α2-Ti$_{3}$Ga by PBEsol+DMFT => electronic heat capacity coefficient γ 9.224 mJ/(mol K²)
Nb$_{5}$Ru (P4/mmm) by r2SCAN => energy above hull 23 meV/atom, cohesive energy 6.56 eV/atom, states at Fermi level 0.75 per eV per atom, unenhanced Sommerfeld coefficient 10.62 mJ/(mol K²), density 9.10 g/cm³